First-principles data

r2SCAN+U fit to orders, Monte Carlo gives VOF (P4_12_12) (transition: Curie) a T_C from J_ij fitted to energies of spin configurations of 162 K.